Simulation summary

Within r2SCAN+rVV10 with HSE06 band edges, RbI (100) [Fm-3m] grown on Ba2ZnSb2 (010) [Ibam] is found to have a valence band offset of RbI with respect to Ba2ZnSb2 of -3.25 eV and a conduction band offset of RbI with respect to Ba2ZnSb2 of 0.744 eV.

Within r2SCAN+rVV10 with HSE06 band edges, P4/nmm BaZrN2(001) on Pnma Sr2Si(001) is found to have a valence band offset of BaZrN2 with respect to Sr2Si of -1.51 eV and a conduction band offset of BaZrN2 with respect to Sr2Si of -0.314 eV.

Within r2SCAN+rVV10 with HSE06 band edges, P21/c HfO2(111) on P-4m2 AlInAs2(100) [zincblende (110)] is found to have a valence band offset of HfO2 with respect to AlInAs2 of -3.61 eV and a conduction band offset of HfO2 with respect to AlInAs2 of 0.657 eV.

PbS (100) [Fm-3m] grown on Pb2OClF (010) [Cmme] was studied in r2SCAN+rVV10 with HSE06 band edges, where its valence band offset of PbS with respect to Pb2OClF equals 2.72 eV.

Within r2SCAN+rVV10 with HSE06 band edges, P42/n Ag4SiO4(111) on R-3m CaCN2(01-12) is found to have a valence band offset of Ag4SiO4 with respect to CaCN2 of -0.507 eV and a conduction band offset of Ag4SiO4 with respect to CaCN2 of -3.56 eV.

Within r2SCAN+rVV10 with HSE06 band edges, Pm-3m KZnF3(100) on Fd-3m Si(110), fit 2 is found to have a valence band offset of KZnF3 with respect to Si of -2.69 eV and a conduction band offset of KZnF3 with respect to Si of 2.57 eV.

CdSnAs2 (101) [I-42d] grown on TiO2 (100) [P42/mnm] was studied in r2SCAN+rVV10 with HSE06 band edges, where its valence band offset of CdSnAs2 with respect to TiO2 equals 2.85 eV and its conduction band offset of CdSnAs2 with respect to TiO2 equals -0.335 eV.

CdTe (111)A [F-43m] grown on GaPO4 (0001) [P3121], lattice match 2 was studied in r2SCAN+rVV10 with HSE06 band edges, where its valence band offset of CdTe with respect to GaPO4 equals 2.99 eV and its conduction band offset of CdTe with respect to GaPO4 equals -2.43 eV.

Within r2SCAN+rVV10 with HSE06 band edges, Ga3PO7 (11-20) [R3m] grown on MgSiN2 (120) [Pna21] is found to have a valence band offset of Ga3PO7 with respect to MgSiN2 of -1.65 eV and a conduction band offset of Ga3PO7 with respect to MgSiN2 of -1.77 eV.

Within r2SCAN+rVV10 with HSE06 band edges, YF3 (010) [Pnma] grown on Ca4P2O (001) [I4/mmm] is found to have a valence band offset of YF3 with respect to Ca4P2O of -6.50 eV and a conduction band offset of YF3 with respect to Ca4P2O of 1.78 eV.

Within r2SCAN+rVV10 with HSE06 band edges, K2HgO2 (001) [I4/mmm] grown on Si (100) [Fd-3m] is found to have a valence band offset of K2HgO2 with respect to Si of 0.0836 eV and a conduction band offset of K2HgO2 with respect to Si of 2.25 eV.

Within r2SCAN+rVV10 with HSE06 band edges, RbNdS2 (10-14) [R-3m] grown on GaSb (110) [F-43m] (remark: 4f levels left out) is found to have a valence band offset of RbNdS2 with respect to GaSb of -1.85 eV and a conduction band offset of RbNdS2 with respect to GaSb of 0.61 eV.

SiO2 (100) [I-42d] grown on Sc2O3 (110) [Ia-3] was studied in r2SCAN+rVV10 with HSE06 band edges, where its valence band offset of SiO2 with respect to Sc2O3 equals -1.42 eV and its conduction band offset of SiO2 with respect to Sc2O3 equals 0.725 eV.

InGaO3 (10-10) [P63/mmc] grown on CuInO2 (01-12) [R-3m] was studied in r2SCAN+rVV10 with HSE06 band edges, where its valence band offset of InGaO3 with respect to CuInO2 equals -1.70 eV and its conduction band offset of InGaO3 with respect to CuInO2 equals -0.09 eV.

GaAs (110) [F-43m] grown on AlAs (110) [F-43m] was studied in r2SCAN+rVV10 with dielectric-dependent hybrid r2SCAN band edges, where its valence band offset of GaAs with respect to AlAs equals 0.68 eV. As measured, the interface of AlAs with GaAs has a valence band offset of 0.45 eV (GaAs's edge is the higher, average of experiments, uncertainty about 0.2 eV).

Within r2SCAN+rVV10 with HSE06 band edges, Y3TaO7 (010) [C2221] grown on MnS (100) [Fm-3m] is found to have a valence band offset of Y3TaO7 with respect to MnS of -1.45 eV and a conduction band offset of Y3TaO7 with respect to MnS of 0.79 eV.

Within r2SCAN+rVV10 with HSE06 band edges, Ag2ZnSnS4 (001) [I-42m] grown on GaN (11-20) [P63mc] is found to have a valence band offset of Ag2ZnSnS4 with respect to GaN of 0.26 eV and a conduction band offset of Ag2ZnSnS4 with respect to GaN of -1.62 eV.

Within r2SCAN+rVV10 with HSE06 band edges, LaAlO3 (110) [Pm-3m] grown on Ca2Nb2O7 (110) [Fd-3m] is found to have a valence band offset of LaAlO3 with respect to Ca2Nb2O7 of -0.52 eV and a conduction band offset of LaAlO3 with respect to Ca2Nb2O7 of 1.42 eV.

AgInSe2 (110) [I-42d] grown on GeSe (100) [Pnma] was studied in r2SCAN+rVV10 with HSE06 band edges, where its valence band offset of AgInSe2 with respect to GeSe equals -0.484 eV and its conduction band offset of AgInSe2 with respect to GeSe equals -0.934 eV.

Within r2SCAN+rVV10 with HSE06 band edges, C2/m Ca3V2O8(100) on P3221 SiO2(10-10) is found to have a valence band offset of Ca3V2O8 with respect to SiO2 of 1.19 eV and a conduction band offset of Ca3V2O8 with respect to SiO2 of -1.68 eV.

Within r2SCAN+rVV10 with HSE06 band edges, Pnma Sb2Se3(100) on I41/a SrZnF4(001) is found to have a valence band offset of Sb2Se3 with respect to SrZnF4 of 4.26 eV and a conduction band offset of Sb2Se3 with respect to SrZnF4 of -2.05 eV.

Sr2Nb2O7 (010) [Cmc21] grown on NbFeSb (100) [F-43m] was studied in r2SCAN+rVV10 with HSE06 band edges, where its valence band offset of Sr2Nb2O7 with respect to NbFeSb equals -3.04 eV and its conduction band offset of Sr2Nb2O7 with respect to NbFeSb equals -0.25 eV.

Within r2SCAN+rVV10 with HSE06 band edges, LaVO4 (001) [P21/c] grown on YPtSb (110) [F-43m] is found to have a valence band offset of LaVO4 with respect to YPtSb of -4.61 eV and a conduction band offset of LaVO4 with respect to YPtSb of -0.13 eV.

Within r2SCAN+rVV10 with HSE06 band edges, Al2Ge2O7 (11-1) [C2/c] grown on PbS (110) [Fm-3m] is found to have a valence band offset of Al2Ge2O7 with respect to PbS of -3.76 eV.